Calculated properties

NiIr2Te4 in Fd-3m by DFT (r2SCAN) -> ω$_{p}$ 1.70 eV, Fermi velocity v$_{F}$ (rms) 3.05 ×10⁵ m/s, ρ$_{0λ}$ product 60.1 ×10⁻¹⁶ Ω m²
In$_{3}$Au$_{2}$Y$_{2}$ in C2/m by DFT (r2SCAN) -> width of the photon-energy range with hyperbolic dispersion 0.00 eV, ⟨ε$_{2}$^inter⟩ (800–2500 nm) 45